| Compound | Symmetry | Functional | Result |
|---|---|---|---|
| OsO3F2 | P21/c | r²SCAN+rVV10 | √⟨u_a²⟩ of Os at 298 K 0.109 Å; square root of the b-axis mean-square displacement of Os at 298 K 0.098 Å; u_rms,∥c(Os, 298 K) 0.107 Å; √⟨u_a²⟩ of O at 298 K 0.144 Å; square root of the b-axis mean-square displacement of O at 298 K 0.128 Å; u_rms,∥c(O, 298 K) 0.138 Å |
| Cr2VMoO6 | R3 | r²SCAN+U | u_rms,∥c(O, 298 K) 0.070 Å; square root of the mean-square displacement (MSD) of O along an axis normal to c at 298 K 0.066 Å |